DFT results

[r2SCAN+rVV10] BaH2(001) [Pnma] on top of K2SnCl6(111) [Fm-3m]: ideal work of separation (W_sep) = 0.367 J m⁻², d_min (film–substrate) = 2.60 Å, interface dipole potential = -0.334 eV
[r2SCAN+rVV10] AlF3(11-20) [R-3c] on top of MgNb2O6(010) [Pbcn], lattice match 2: ideal work of separation (W_sep) = 1.28 J m⁻², d_min (film–substrate) = 1.89 Å, interface dipole potential = 3.07 eV
[r2SCAN+rVV10] NaCl(100) [Fm-3m] on top of Ba2TiO4(001) [P21/c]: ideal work of separation (W_sep) = 0.486 J m⁻², d_min (film–substrate) = 2.28 Å, interface dipole potential = 1.33 eV
[r2SCAN+rVV10] La10Si8O3(10-10) [P6/mmm] on top of ZrN(100) [Fm-3m]: ideal work of separation (W_sep) = 1.61 J m⁻², d_min (film–substrate) = 1.97 Å, junction contact potential = 0.868 eV